Simulation summary

MnCoMgO4 [P2/m, #10]; r²SCAN+U; effective mass of electrons: 3.10 m₀
AlTi6P2 [P-62m, #189]; r2SCAN (remark: metallic, and in good metals electrons carry most of the heat); bulk modulus divided by modulus of rigidity: 1.79; speed of longitudinal sound waves: 7.50 km s⁻¹; sound velocity v_T (shear mode): 4.25 km s⁻¹; mean sound velocity v_m: 4.72 km s⁻¹; Debye temperature: 564 K; κ_L,min: 1.4 W m-1 K-1
SrTiO3 (strontium titanate) [R-3c, #167], titanium-site cobalt; r²SCAN with HSE06 band edges (remark: further charges may be stable; By its imaginary polar vibration the perfect crystal would distort at 0 K, and these numbers are for the undistorted form); unpaired electron count at charge +2: 3; unpaired electron count at charge +1: 2; unpaired electron count at charge 0: 1; unpaired electron count at charge -1: 0.00; unpaired electron count at charge -2: 3; unpaired electron count at charge -3: 2
Ba2AlNbS6 [R-3m]; r2SCAN; Al–S nearest-neighbor distance: 2.38 Å; Nb–S nearest-neighbor distance: 2.43 Å; Ba–S nearest-neighbor distance: 3.42 Å
Gd2Ti2O7 (gadolinium titanate) [Cmc2_1, #36]; r2SCAN; bulk modulus divided by modulus of rigidity: 2.71; speed of longitudinal sound waves: 5.90 km s⁻¹; sound velocity v_T (shear mode): 2.93 km s⁻¹; mean sound velocity v_m: 3.29 km s⁻¹; Debye temperature: 428 K; κ_L,min: 1.2 W m-1 K-1
Ir(111) on BiOCl(001) (matlockite structure); r²SCAN+rVV10 (remark: this method failed a lab check: a work of adhesion's change between two substrates); interfacial cleavage energy: 0.44 J/m2; work of adhesion (capped at twice the metal surface energy): 0.44 J/m2; Young–Dupré contact angle: 148 °
LaOF (101)/CaH2 (001) interface; r²SCAN+rVV10; work of separation (WoS): 0.775 J/m2; shortest distance across the interface: 2.24 Å; interfacial dipole energy: 0.146 eV
ZnAl2Se4 (100)/LaN (100); r²SCAN+rVV10 with HSE06 band edges; valence band offset of ZnAl2Se4 with respect to LaN: -2.18 eV; conduction band offset of ZnAl2Se4 with respect to LaN: 0.41 eV
Bi3LuO6 [R-3, #148]; r2SCAN; bulk modulus B: 60 GPa
ZnAgCuGeS4 [I-4, #82], +3.38% shear strain between [110] and [001]; PET-OMAD-S (machine-learned potential); lowest q = 0 optical phonon frequency ν_opt (minus sign if imaginary): 59.03 cm-1
Sc3B5C [P-62m, #189], (21-31)-oriented surface; r2SCAN; surface energy γ: 2.61 J/m2
SnCaAu2S3Te [Cm, #8]; PBEsol; lowest q = 0 optical phonon frequency ν_opt (minus sign if imaginary): 18.03 cm-1
V2Al2O7 [C2/c, #15]; r²SCAN+U; r2SCAN+U BTE phonon MFP at 50% thermal conductivity accumulation at 300 K: 11.5 nm; four-phonon contribution to the total scattering rate of heat-carrying phonons at 300 K (BTE, r2SCAN+U): 9.4 %; r2SCAN+U lattice thermal conductivity at 300 K for a grain size of 50 nm, normalized to the bulk value: 74.1 %
Ga3MnNb2 [R-3m, #166]; r²SCAN with spin–orbit coupling; local orbital moment on Nb for spin quantisation along the a axis: -0.002 Bohr magnetons; m_L(Nb) with the spin axis along [0.50 1 0.01]: -0.004 Bohr magnetons
SrSnS3 [R-3c], on the lattice of BaSnS3; HSE06 (remark: without LO-TO splitting); highest Γ-point phonon frequency: 327 cm-1
RhLaS [P-6m2, #187]; r2SCAN; resistivity–mean free path product along the worst axis: 210 ×10⁻¹⁶ Ω m²
Mg2C3 [Pnnm], at 3 GPa; HSE06; theoretical direct band gap: 3.552 eV; median energy of optical excitations: 6.040 eV
Sr5BiPO2 [Cm]; mBEEF (remark: doubtful); hole conductivity effective mass (directional harmonic mean): 0.587 m₀
Ba3Tb2O5Cl2 [I4/mmm], holes; r²SCAN with spin–orbit coupling; maximum PF/τ at 300 K: 7.1 ×10¹⁰ W/(m K² s); maximum PF/τ at 600 K: 28 ×10¹⁰ W/(m K² s); maximum PF/τ at 900 K: 46 ×10¹⁰ W/(m K² s)
ordered CdSe0.5S0.5 [P-4m2, #115], selenium-on-cadmium antisite; r²SCAN+rVV10 with HSE06 band edges (remark: further charges may be stable); full width at half maximum of the emission band at 300 K for electron capture at charge +1: 0.41 eV
melt-quenched amorphous Ni0.83Zr0.06P0.11; r2SCAN (remark: a learned potential made the glass); density: 8.463 g cm⁻³; formation energy relative to the pure elements: -0.191 eV atom⁻¹
Ti4Ag3YO12 [Im-3, #204]; r2SCAN; modulus of rigidity (G): 90.3 GPa; modulus of elasticity: 237 GPa; Poisson's ratio (μ): 0.31; density: 6.04 g cm⁻³; incompressibility K: 213 GPa; A_U: 0.05
Rh9Cr2W [R3m, #160]; r²SCAN with spin–orbit coupling; magnetic anisotropy energy density: -0.38 MJ/m³; magnetic anisotropy energy (MAE): -0.20 meV per magnetic atom
InTi3N [C2/m, #12]; r2SCAN; density of states at the Fermi energy: 0.60 per eV per atom
NiTlP3O9 [R3, #146]; HSE06; theoretical E_gap: 5.88 eV
Hf2Zr2Ti3N7 [R3m], O substituting for N (site 2 of 7), 14.3% O; r2SCAN; electronic DOS in a window of about ±0.4 eV centered on the Fermi energy: 0.383 states/eV per atom
PdNb2S6 [C2/m, #12]; r²SCAN+rVV10; density of states at the Fermi energy: 0.14 per eV per atom
KCuCl2 [R-3m], (11-20) surface, 9.7 Å film; HSE06; theoretical E_gap: 4.79 eV
Zn4FeHf [F-43m, #216]; r2SCAN; Poisson's ratio ν_H in the Hill approximation: 0.264; longitudinal wave velocity of the polycrystalline aggregate: 5.067 km s⁻¹; transverse sound velocity v_t of the polycrystalline aggregate: 2.868 km s⁻¹; elastic Debye temperature θ_D: 394.8 K
Co7Ti4Ge [P-3m1, #164]; r2SCAN; largest site-resolved magnetic moment: 1.63 Bohr magnetons; saturation magnetisation μ_0M_s: 0.00 T; magnitude of the spin polarization at the Fermi level: 0.00 %
MgSr2Sb2 [Cmc2_1, #36], antimony self-interstitial, in the growth that favours it most; r²SCAN+rVV10 with HSE06 band edges; charge-state +3 formation energy (E_F at the VB maximum): 1.30 eV; charge-state +2 formation energy (E_F at the VB maximum): 1.03 eV; charge-state 0 formation energy (E_F at the VB maximum): 1.64 eV; charge-state -1 formation energy (E_F at the VB maximum): 2.33 eV; charge-state -2 formation energy (E_F at the VB maximum): 4.42 eV
Cu2Zr6O13 [P-1], no spin; r2SCAN; theoretical lowest direct bandgap: 1.72 eV